{"formula": "C13H13NO5", "sg": "Pc", "xc": "r2SCAN+rVV10", "C 2p electron count per atom (filled states)": 2.7, "C 2p-band center vs. VBM (occupied states) [eV]": -4.89, "H 1s electron count per atom (filled states)": 0.6, "H 1s-band center vs. VBM (occupied states) [eV]": -5.67, "O 2p electron count per atom (filled states)": 4.8, "O 2p-band center vs. VBM (occupied states) [eV]": -3.18}
{"formula": "ZnSn2F6", "sg": "P21/c", "xc": "r2SCAN meta-GGA", "Zn 3d electron count per atom (filled states)": 10, "Zn 3d-band center vs. VBM (occupied states) [eV]": -4.00, "Sn 5s electron count per atom (filled states)": 1.7, "Sn 5s-band center vs. VBM (occupied states) [eV]": -2.76, "Sn 5p electron count per atom (filled states)": 0.8, "Sn 5p-band center vs. VBM (occupied states) [eV]": -2.81}